1. Sr2CeCu2Se5 [C2/m]: r²SCAN energy above hull 0.0 meV/atom, cohesive energy 4.39 eV/atom, density 5.63 g/cm³
2. SrHfV2O8 [C2/m]: r²SCAN energy above hull 1 meV/atom, cohesive energy 6.43 eV/atom, density 4.48 g/cm³, formation energy with spin-orbit coupling -3.079 eV/atom
3. BaCu3InS4 [Ama2]: r²SCAN energy above hull 12 meV/atom, cohesive energy 4.01 eV/atom, density 4.99 g/cm³
4. Hf2N2S [P6_3/mmc]: r²SCAN energy above hull 0.0 meV/atom, cohesive energy 7.05 eV/atom, density 9.75 g/cm³, formation energy with spin-orbit coupling -1.991 eV/atom
5. ordered Rb0.5K0.5SnAs [P3m1]: r2SCAN+rVV10 energy above hull 0.0 meV/atom, cohesive energy 2.97 eV/atom, density 4.43 g/cm³, formation energy with spin-orbit coupling -0.496 eV/atom
6. In2Te3 [C2/m]: r2SCAN+rVV10 energy above hull 49 meV/atom, cohesive energy 2.93 eV/atom, density 5.70 g/cm³, formation energy with spin-orbit coupling -0.368 eV/atom; vs measured: In2Te3 (F-43m): cohesive energy 2.72 eV per atom (heats of formation), density 5.8 g/cm³, formation enthalpy -47.4 kcal/mol (298 K, combustion calorimetry)
7. CuCoPdO4 [Imma]: r2SCAN+U (remark: One compound that might be among its lowest competing phases, Cu5Co19O32 (structure by analogy, space group R3m, with 56 atoms in its primitive cell), went uncalculated, so the energy above the hull may be too low) energy above hull 36 meV/atom
8. K2NpSnS4 [P2/m]: r2SCAN+rVV10 energy above hull 13 meV/atom, cohesive energy 4.26 eV/atom, density 4.39 g/cm³, formation energy with spin-orbit coupling -1.435 eV/atom